{"compound": "LiLuO2", "space_group": "I41/amd", "method": "HSE06 hybrid DFT", "calculated minimum vertical band gap [eV]": 5.769}
{"compound": "Cs2PaBr2Cl4", "space_group": "C2/m", "method": "r2SCAN+rVV10", "elastic stiffness constant C46 [GPa]": -0.2}
{"compound": "Zn₂SiO₄-III", "space_group": "Pnma, orthorhombic", "method": "r2SCAN meta-GGA", "electron effective mass mn* (density of states) [mₑ]": 0.38, "NC (300 K) [cm^-3]": 5.9e+18, "ΔE to next CB [eV]": 1.62, "hole effective mass [mₑ]": 2.1, "hole density-of-states effective mass [mₑ]": 2.3, "Nv at room temperature [cm^-3]": 8.7e+19}
{"compound": "Ru₂FeGa", "space_group": "Fm-3m, cubic", "method": "r2SCAN meta-GGA", "reflectance dip wavelength [nm]": 530, "R at the reflectance dip [%]": 57}
{"compound": "PbAu₂Cl₈", "space_group": "I422, tetragonal", "method": "r2SCAN+rVV10", "band center ε_3p − E_VBM of occupied Cl states [eV]": -1.83}
{"compound": "Ba2PdTaO6", "space_group": "Fm-3m", "method": "r2SCAN meta-GGA", "unscreened Drude plasma frequency ħω_p [eV]": 2.66, "lowest volume plasmon energy Ep [eV]": 1.35, "transparency bandwidth above the plasmon resonance [eV]": 0.81, "αs (opaque sample) [%]": 69, "light transmittance τv of a 10 nm layer [%]": 83, "average interband ε₂ between 800 and 2500 nm": 4.7}
{"compound": "CsSbSe2", "space_group": "P21/c", "method": "PBE+D3", "calculated minimum direct band gap [eV]": 1.45}
{"compound": "TiTaMnRu", "space_group": "F-43m", "method": "r2SCAN meta-GGA", "CIE 1976 lightness": 83, "color coordinate a*": -1, "b*": -1, "CIE 1976 a,b chroma": 2}